Calculations on GaAlB2P4 [No. 38] with DFT (PBEsol) (remark: doubtful) yield a static dielectric constant ε_0 of 11.7.
With r2SCAN meta-GGA, we obtain for BiCuSF2 [No. 63] an elastic stiffness constant C11 of 99.3 GPa, an elastic stiffness constant C12 of 25.2 GPa, an elastic stiffness constant C13 of 63.2 GPa, an elastic stiffness constant C22 of 40.7 GPa, an elastic stiffness constant C23 of 48.0 GPa and an elastic stiffness constant C33 of 165 GPa.